We ran AM05 on PdNiCu2 (R-3m) and found that its net moment is 0.04 μB/formula unit.

We ran PW91 on Fe3Cu3Sn2 (P-6m2) (remark: another spin order may be lower) and found that its magnetic moment is 6.86 μB per formula unit.